Q: What does r2SCAN give for YFe3 (#194)?
A: The average volume per atom is 15.8 A^3/atom.

Task: estimate the r2SCAN result for TiWN3 (#129).
Answer: average volume per atom 14.7 A^3/atom